Simulation summary

## Pt₂AlSn₂ (P4̄m2, #115), wavelength: 633, thickness: 10
PBEsol results
chroma √(a*² + b*²): 16
flat-surface solar absorptance: 28 %
luminous transmittance in daylight (10 nm film): 41 %
width of the spectral range with hyperbolic behavior: 0.00 eV
difference in reflectivity between polarization directions at a wavelength of 633 nm: 10 points

## LuIrSi (Pnma, #62), wavelength: 633, thickness: 10
PBE results
chroma √(a*² + b*²): 4
flat-surface solar absorptance: 52 %
luminous transmittance in daylight (10 nm film): 26 %
width of the spectral range with hyperbolic behavior: 0.00 eV
difference in reflectivity between polarization directions at a wavelength of 633 nm: 3 points

## CaTl₂Pb (P4/mmm, #123), wavelength: 633, thickness: 10
PBEsol results
chroma √(a*² + b*²): 4
flat-surface solar absorptance: 19 %
luminous transmittance in daylight (10 nm film): 28 %
width of the spectral range with hyperbolic behavior: 0.00 eV
difference in reflectivity between polarization directions at a wavelength of 633 nm: 3 points

## TaTe₃ (P2₁/m, #11), wavelength: 633, thickness: 10
r²SCAN results
chroma √(a*² + b*²): 2
flat-surface solar absorptance: 53 %
visible light transmittance of a 10 nm thick film: 33 %
width of the spectral range with hyperbolic behavior: 0.24 eV

## Pd₂GaSb (Pmn2₁, #31), wavelength: 633, thickness: 10
r²SCAN results
chroma √(a*² + b*²): 3
flat-surface solar absorptance: 40 %
luminous transmittance in daylight (10 nm film): 20 %
width of the spectral range with hyperbolic behavior: 0.00 eV
difference in reflectivity between polarization directions at a wavelength of 633 nm: 8 points
mean absorption cross section per unit volume of a small sphere in water at wavelengths from 400 to 700 nm: 13.9 μm² per μm³

## MgCuSn (P4/nmm, #129), wavelength: 633, thickness: 10
PBEsol results
chroma √(a*² + b*²): 18
flat-surface solar absorptance: 37 %
visible light transmittance of a 10 nm thick film: 21 %
width of the spectral range with hyperbolic behavior: 0.00 eV

## Mg4Pt4Ga (I4/mmm), wavelength: 633, thickness: 10
PBE results
chroma √(a*² + b*²): 7
flat-surface solar absorptance: 30 %
visible light transmittance of a 10 nm thick film: 35 %
width of the spectral range with hyperbolic behavior: 0.00 eV